First-principles data

Q: What does PET-MAD-S 1.6 (machine-learned potential) give for B₃N₂P (I4̄m2)?
A: The shear modulus (Hill average) is 210.3 GPa, the Young's modulus (Hill average) is 493.6 GPa, the elastic constant C11 is 423.0 GPa, the elastic constant C12 is 72.79 GPa, the elastic constant C13 is 200.3 GPa and the elastic constant C33 is 559.3 GPa.